formula	method	first-electron thermal trap depth below the CBM [eV]	relaxation energy (1st e⁻) [eV]	optical trap depth E_opt for the first electron [eV]
fourfold-coordinated vacancy adjacent to Sn in HfO₂ at Δμ(O) = −3 eV	VASP (HSE06 single points, Freysoldt)	2.55	1.80	4.35